Computed values

PBE predicts that wurtzite cadmium sulfide has a unit cell volume of 104.7 Å³ and a number of formula units Z of 2.